Mg2HgBeTe4 (P3m1) by HSE06 → mean atomic volume 31.3 Å3/atom
CdHfTeO6 (P-31c) by r2SCAN → 5p orbital population per Te atom (occupied states) 1.2, tellurium 5p band centre (filled states only, valence band top at zero) -5.06 eV, 2p orbital population per O atom (occupied states) 5.0, oxygen 2p band centre (filled states only, valence band top at zero) -2.16 eV
KCr3S5 (C2/m) by r2SCAN → convex hull distance ΔE_hull 0.0 meV per atom, cohesive energy per atom 4.08 eV atom⁻¹, density 3.42 g/cc
a-Hf12.5Al25O62.5, Si replacing Al, mean across sites by HSE06 (remark: this method missed its lab check; a learned potential made the glass; only 3 of 6 sites gave a value) → vertical charge transition level above the VBM, charge 0 to +1 2.23 eV, vertical charge transition level below the CBM, charge 0 to +1 3.48 eV